DFT results

| formula | symmetry | functional | calculated band gap [eV] |
|---|---|---|---|
| MgGa₂SnN₄ | No. 42 | r2SCANh | 2.35 |
| La₂(SeO₃)₃ | No. 62 | HSE06 | 5.05 |